Calculated properties

When Ta8HfVB12 [C2/m] is calculated with PBEsol+DMFT, the γ$_{el}$ is 16.92 mJ/(mol K²).
We ran PBEsol on MgCN2 [C2/m] (remark: doubtful: it relaxed to a cell whose proportions differ from the given one's by over 8%) and found that its linear CTE α$_{avg}$ (300 K) is 10.89 ppm/°C, its heat-capacity-weighted average of the mode Grüneisen parameters at 300 K is 1.219, its heat capacity C$_p$ at 300 K is 65.80 J/(mol K) and its entropy at 298.15 K is 57.00 J/(mol K).